DFT (r2SCAN) run on ZrPtZn2 (Fm-3m) finished: density ρ = 11.11 g/cm^3, formation energy with respect to competing phases = 114 meV/atom, crystal binding energy relative to isolated atoms = 4.17 eV per atom, density of states at the Fermi level = 0.32 per eV per atom
r2SCAN+rVV10 run on ReH3CO3 (Pmn21) finished: density ρ = 4.31 g/cm^3, formation energy with respect to competing phases = 266 meV/atom, crystal binding energy relative to isolated atoms = 4.72 eV per atom
r2SCAN+rVV10 run on Sr2LaN2 (P63/mmc) finished: density ρ = 4.56 g/cm^3, formation energy with respect to competing phases = 11 meV/atom, crystal binding energy relative to isolated atoms = 4.59 eV per atom, density of states at the Fermi level = 0.18 per eV per atom
r2SCAN+rVV10 run on Ba3GeSi2O9 (C2/c) finished: density ρ = 4.40 g/cm^3, formation energy with respect to competing phases = 6 meV/atom, crystal binding energy relative to isolated atoms = 6.10 eV per atom